Crystal & Symmetry & Functional & Bulk modulus [GPa] & experiment \\
\hline
TiNbB3 & Cmcm & r2SCAN meta-GGA & 267 & - \\
C4 Ca1 La2 Ru1 & C2/m, monoclinic & r2SCAN meta-GGA & 89 & - \\
Co1 Fe1 Zr1 & Imma, orthorhombic & r2SCAN meta-GGA & 146 & - \\
TmTe & P63/mmc & r2SCAN meta-GGA & 70 & TmTe (Fm-3m): bulk modulus 38 GPa (single crystal, 300 K, from (c11+2c12)/3) \\
Al1 Co1 Li1 Nb1 & F$\bar{4}$3m, cubic & GGA-PBEsol & 155 & - \\
Ba2Pt6CuSi & R-3m & r2SCAN meta-GGA & 122 & - \\
KTeF5 & P4/nmm & r2SCAN meta-GGA & 15 & - \\
Ir1 Ni1 Pt1 Ta1 & Pmmm, orthorhombic & MACE-MPA-0 (machine-learned potential) & 297 & - \\